Sr2CoN2O8 in C2/m by MACE-MPA-0 (machine-learned potential) → cell volume V (26 atoms) 355.4 Å³, volume per atom 13.67 Å³
TaSF2 in P4/mmm by GGA-PBE → unit cell volume 79.00 Å³, number of formula units Z 1